HSE06 run on InTi5 intermetallic in P-6m2, No. 187, 10 GPa finished: theoretical band-gap energy = 0.00 eV
mBEEF run on Sc2InTe in R3m finished: theoretical band-gap energy = 0.00 eV
HSE06 run on YBiZrO4Se in R3m, No. 160 finished: theoretical band-gap energy = 3.29 eV
HSE06 run on indium aluminum arsenide InAl5As6 in R3, No. 146 finished: theoretical band-gap energy = 2.27 eV
r2SCAN0 run on PbGeS2O8 in R-3m, No. 166, at the lattice parameters of BaGeS2O8 finished: theoretical band-gap energy = 5.23 eV
HISS run on copper zinc gallium selenide CuZnGaSe3 in Cm, No. 8, (010) face, film thickness 5.9 Å finished: theoretical band-gap energy = 2.29 eV
HSE06 run on CdAlSbTe in R3m finished: theoretical band-gap energy = 1.78 eV
HSE06 run on potassium hafnium fluoride K5Hf2F13 in C2/m, No. 12 finished: theoretical band-gap energy = 8.77 eV
GW (G0W0 from r2SCAN) run on BaTe in Pm-3m finished: theoretical band-gap energy = 1.95 eV
HSE06 run on lead tin oxide PbSn2O6 in P321, No. 150 finished: theoretical band-gap energy = 1.57 eV
HSE06 run on Ta2V0.917Ni0.083O6 in P42/mnm, No. 136, substitutionally disordered alloy finished: theoretical band-gap energy = 1.55 eV
r²SCAN run on wurtzite-derived Zn3MoN4 finished: theoretical band-gap energy = 2.45 eV